Simulation summary

| Crystal | Space group | Functional | Result |
|---|---|---|---|
| O$_{4}$TaV | I4$_{1}$md, tetragonal | r2SCAN+U | vibrational entropy (50 K) 6.0 J/(mol K); vibrational entropy (100 K) 23.4 J/(mol K); vibrational entropy (200 K) 67.2 J/(mol K); vibrational entropy (298 K) 107.4 J/(mol K); vibrational entropy (600 K) 196.2 J/(mol K); vibrational entropy (1000 K) 268.8 J/(mol K) |
| AlCrZr | Amm2, orthorhombic | r2SCAN | energy above hull 84 meV/atom; cohesive energy 4.53 eV/atom; states at Fermi level 0.59 per eV per atom; unenhanced Sommerfeld coefficient 4.20 mJ/(mol K²); density 5.37 g/cm³ |